{"compound": "SnSi5C6", "space_group": "P3m1", "method": "r2SCAN", "cell volume V (Z = 1) [Å³]": 134.8}
{"compound": "SrCaCu2Ga2", "space_group": "P-3m1", "method": "MACE-MPA-0 (machine-learned potential)", "volume of the conventional unit cell [Å³]": 134.6, "number of formula units Z": 1}
{"compound": "SrThRh2", "space_group": "Pmmn", "method": "r2SCAN", "unit cell volume [Å³]": 198.6, "number of atoms in the cell": 8, "volume per atom [Å³]": 24.83}
{"compound": "Ga6N5P", "space_group": "P3m1", "method": "PET-OMat-S (machine-learned potential)", "volume of the conventional unit cell [Å³]": 156.1, "number of formula units Z": 1}
{"compound": "molybdomenite (PbSeO3)", "method": "r²SCAN+rVV10", "unit cell volume [Å³]": 155.4, "number of atoms in the cell": 10, "volume per atom [Å³]": 15.54}
{"compound": "Bi6Se4S2Te3", "space_group": "P-1", "method": "rev-vdW-DF2", "unit cell volume (15 atoms) [Å³]": 454.0}
{"compound": "C8H20I4N2O2Pb", "space_group": "C2/c", "method": "r²SCAN+rVV10", "unit-cell volume [Å³]": 1862, "number of formula units Z": 4, "volume per atom [Å³]": 12.58}
{"compound": "K2Y2B2TeO10", "space_group": "P21/c", "method": "r2SCAN", "unit cell volume (34 atoms) [Å³]": 433.2, "volume per atom [Å³]": 12.74}
{"compound": "MnPd3Au4", "space_group": "Immm", "method": "r2SCAN", "cell volume V (16 atoms) [Å³]": 259.7}
{"compound": "Ca2CuB", "space_group": "R3m", "method": "PBEsol", "unit cell volume (hexagonal axes) [Å³]": 268.0, "number of formula units Z": 3}
{"compound": "AlAs", "method": "PBE+D3", "volume of the conventional unit cell (8 atoms) [Å³]": 181.8, "volume per atom [Å³]": 22.73}
{"compound": "V2W8Mo2O35", "space_group": "C2", "method": "r²SCAN+rVV10", "conventional cell volume [Å³]": 1260, "number of formula units Z": 2}
{"compound": "Mn4GaSn", "space_group": "Cmmm", "method": "SevenNet-l3i5 (machine-learned potential)", "remark": "doubtful: it relaxed to a cell whose proportions differ from the given one's by over 8%", "conventional cell volume (12 atoms) [Å³]": 165.6, "volume per atom [Å³]": 13.80}
{"compound": "NaLa2TaO6", "space_group": "I4/m", "method": "r2SCAN", "volume of the conventional unit cell (20 atoms) [Å³]": 269.0}
{"compound": "Ca2MnCuSi2", "space_group": "P4/nmm", "method": "r2SCAN", "unit-cell volume [Å³]": 239.3, "number of formula units Z": 2}
{"compound": "K2HgPdF6", "space_group": "Fm-3m", "method": "HSE06", "unit cell volume [Å³]": 690.8, "number of atoms in the cell": 40, "volume per atom [Å³]": 17.27}
{"compound": "Sr3Fe2AlO8", "space_group": "Pmmm", "method": "r2SCAN", "volume of the conventional unit cell (14 atoms) [Å³]": 169.0, "volume per atom [Å³]": 12.07}
{"compound": "MnFeGe", "space_group": "P63/mmc", "method": "MACE-MPA-0 (machine-learned potential)", "volume of the conventional unit cell (6 atoms) [Å³]": 74.80}
{"compound": "Ta3NbW2Co2", "space_group": "Pmm2", "method": "r2SCAN", "remark": "doubtful: a missing or small moment may come from starting with too little spin, or none", "cell volume V [Å³]": 124.1, "number of atoms in the cell": 8}
{"compound": "RbLi2ScCl6", "space_group": "R-3", "method": "r²SCAN+rVV10", "conventional cell volume (hexagonal axes, 30 atoms) [Å³]": 804.3}
{"compound": "HgCd2S2Se", "space_group": "P3m1", "method": "PBEsol", "unit cell volume [Å³]": 157.0, "number of atoms in the cell": 6}
{"compound": "TmCrTeO6", "space_group": "P-31c", "method": "r²SCAN+rVV10", "unit cell volume (Z = 2) [Å³]": 212.6}
{"compound": "CuCrOCl2", "space_group": "C2/c", "method": "PBE", "cell volume [Å³]": 352.8, "number of atoms in the cell": 20, "volume per atom [Å³]": 17.64}
{"compound": "La3AgSn3", "space_group": "C2/m", "method": "r2SCAN", "unit cell volume (Z = 4) [Å³]": 833.6, "volume per atom [Å³]": 29.77}